Calculated properties

NbPd6Bi [P4/mmm, tetragonal] by DFT (r2SCAN) → density of electronic states at εF 0.64 per eV per atom
YbCo2Ge2 [I4/mmm, tetragonal] by DFT (r2SCAN) → density of electronic states at εF 0.62 per eV per atom
Rb9Au3O2 [P-3m1, trigonal] by DFT (r2SCAN) → density of electronic states at εF 0.38 per eV per atom
MgPd8Te2 [C2/m, monoclinic] by DFT (r2SCAN) → density of electronic states at εF 0.39 per eV per atom
Chevrel-phase AgMo6Se8 by DFT (r2SCAN) → density of electronic states at εF 0.68 per eV per atom
Hf7B6CN2 [Cmmm, orthorhombic] by DFT (r2SCAN) → density of electronic states at εF 0.26 per eV per atom
RhPdZnIn [Pmmm, orthorhombic] by DFT (r2SCAN) → density of electronic states at εF 0.22 per eV per atom
Mg6PtAu2 [P-62m, hexagonal] by DFT (r2SCAN) → density of electronic states at εF 0.31 per eV per atom
SrCa3Au2 [C2/m] by DFT (r2SCAN) → density of electronic states at εF 0.67 per eV per atom
Hf2NbB6 [P6/mmm, hexagonal] by DFT (r2SCAN) → density of electronic states at εF 0.20 per eV per atom
LaAg3Al2 [Cmcm] by DFT (r2SCAN) → density of electronic states at εF 0.43 per eV per atom
V6CrFe5 [Immm, orthorhombic] by DFT (r2SCAN) → density of electronic states at εF 0.66 per eV per atom
Ca2AuZn3Ge4 [P-4m2, tetragonal] by DFT (r2SCAN) → density of electronic states at εF 0.26 per eV per atom
Sc2V4Ga3N3 [C2/c, monoclinic] by DFT (r2SCAN) → density of electronic states at εF 0.44 per eV per atom
NbCuSi [Pnma] by DFT (r2SCAN) → density of electronic states at εF 0.11 per eV per atom
BaCuZn [P-6m2] by DFT (r2SCAN) → density of electronic states at εF 0.64 per eV per atom
Mn2TaGe [I4/mmm, tetragonal] by DFT (r2SCAN) → density of electronic states at εF 0.61 per eV per atom
SrMg3Al [P21/m, monoclinic] by DFT (r2SCAN) → density of electronic states at εF 0.49 per eV per atom
Cr3Pd12Au [P4/mmm, tetragonal] by DFT (r2SCAN) → density of electronic states at εF 1.36 per eV per atom
YMg2Au2 [P21/m, monoclinic] by DFT (r2SCAN) → density of electronic states at εF 0.42 per eV per atom
RhIrCuSi [F-43m] by DFT (r2SCAN) → density of electronic states at εF 0.30 per eV per atom
Ni8PdP2 [P-1, triclinic] by DFT (r2SCAN) → density of electronic states at εF 0.86 per eV per atom
KLi4Pd3F12 [Im-3, cubic] by DFT (r2SCAN) → density of electronic states at εF 0.59 per eV per atom
Mn4Pt15Zn [P4/mmm, tetragonal] by DFT (r2SCAN) → density of electronic states at εF 0.75 per eV per atom